DFT results

We ran r2SCAN on the (10-10) surface of Sc6FeAs2 (P-62m) (ending in Sc over As) and found that its change in distance of the outermost Sc atoms from the slab midplane on relaxation is -0.20 Å.

We ran r2SCAN on the (10-10) intermetallic BaTl2 surface (#194) (terminated by half a layer of Ba over Tl) and found that its change in distance of the outermost Ba atoms from the slab midplane on relaxation is -0.37 Å.

We ran r2SCAN on the (010) Ag2Te4O11 surface (#2) (terminated by half a layer of O over half a layer of O and O) and found that its change in distance of the outermost O atoms from the slab midplane on relaxation is -0.31 Å.

When the (101) surface of Ba2Cu3O5 (Immm) (ending in Ba over O) is calculated with r2SCAN, the change in distance of the outermost Ba atoms from the slab midplane on relaxation is -0.20 Å.

We ran r2SCAN on the (10-10) surface of hexagonal FeGe (P6/mmm) (ending in half a plane of FeGe over Ge) and found that its change in distance of the outermost Fe atoms from the slab midplane on relaxation is -0.16 Å and its change in distance of the outermost Ge atoms from the slab midplane on relaxation is 0.01 Å.

We ran r2SCAN+rVV10 on the (010) surface of Ba2Ge2Te5 (Pna21) (ending in Te over GeTe, Te and Te) and found that its change in distance of the outermost Te atoms from the slab midplane on relaxation is 0.11 Å.

When the (100) face of yttrium silver telluride (YAgTe2) (#113) (terminated by Te over YAg) is calculated with r2SCAN+rVV10, the change in distance of the outermost Te atoms from the slab midplane on relaxation is 0.29 Å.

We ran r2SCAN on the (10-11) face of alpha-hexacelsian (barium aluminum silicate) (terminated by AlO over O) and found that its change in distance of the outermost O atoms from the slab midplane on relaxation is -0.08 Å and its change in distance of the outermost Al atoms from the slab midplane on relaxation is -0.85 Å.

We ran r2SCAN on the (102) face of silver copper aluminum selenide (AgCuAl2Se4) (#121) (terminated by Se over AgCuAl2Se2) and found that its change in distance of the outermost Se atoms from the slab midplane on relaxation is 0.46 Å.

When the (10-10) face of calcium nickel silicide (CaNi2Si) (#194) (terminated by half a layer of Si over CaNi2) is calculated with r2SCAN, the change in distance of the outermost Si atoms from the slab midplane on relaxation is -0.26 Å.

We ran r2SCAN on the (100) CsSbClF3 surface (#121) (terminated by half a layer of F over half a layer of F and Sb2Cl) and found that its change in distance of the outermost F atoms from the slab midplane on relaxation is 0.03 Å.

When the (20-1) face of chromium titanium telluride (Cr2TiTe4) (#12) (terminated by Te over Cr) is calculated with r2SCAN+rVV10, the change in distance of the outermost Te atoms from the slab midplane on relaxation is 0.05 Å.